crystal; space group; method; critical temperature Tc (Coulomb pseudopotential μ* = 0.10) [K]; critical temperature Tc (Coulomb pseudopotential μ* = 0.16) [K]
FeAl3Si2; Pbcn; r2SCAN; 3.5; 1.1
Pd2Zn; Pnma; r2SCAN; 0.00; 0.00
orthorhombic Ti4C3O; No. 65; r2SCAN; 1.2; 0.12
hexagonal CaZnSn; No. 186; r2SCAN; 0.00; 0.00
monoclinic Nb7As4; No. 12; PBEsol; 3.9; 1.6
hexagonal WC; -; r2SCAN; 0.00; 0.00
NiAs-type PdSb; -; PBEsol with spin–orbit coupling; 1.4; 0.48
Sc4Se3S2; C2/m; r2SCAN; 0.69; 0.00
tetragonal SrPd2Ge2; No. 139; r2SCAN; 4.2; 2.4
tetragonal Al8Si; No. 139; r2SCAN; 4.2; 1.5
tetragonal Zr2IrSi2; No. 127; r2SCAN; 0.37; 0.00
cubic Li2PdGa; No. 216; r2SCAN; 0.93; 0.19
tetragonal NbCuSi2; No. 129; r2SCAN; 0.00; 0.00
tetragonal Hf2Al; No. 140; r2SCAN; 2.1; 0.80